PET-OMat-S (machine-learned potential) predicts that AlNbC2 in P3m1 has a volume of the conventional unit cell (Z = 2) of 97.66 Å³.
MACE-MPA-0 (machine-learned potential) predicts that WAu4 in I4/m has a unit-cell volume (10 atoms) of 171.7 Å³ and a volume per atom of 17.17 Å³.
r2SCAN meta-GGA predicts that HoThAsS in P4/mmm, No. 123 has a unit cell volume of 95.64 Å³ and a number of atoms in the cell of 4.
HISS predicts that Cd4Ag4Bi3Sb (cadmium silver bismuth antimonide) in I4mm, No. 107 has a unit-cell volume (Z = 2) of 578.2 Å³ and a volume per atom of 24.09 Å³.